{"compound": "Sm(0001) (P6₃/mmc) deposited on KCl(100) (Fm3̄m)", "method": "r2SCAN+rVV10", "shortest distance across [Å]": 2.94, "interface dipole [eV]": 1.84}
{"compound": "SrPd₂(111) (Fd3̄m) deposited on Nb₂O₅(100) (C2/c)", "method": "r2SCAN+rVV10", "shortest distance across [Å]": 2.20, "interface dipole [eV]": -2.10}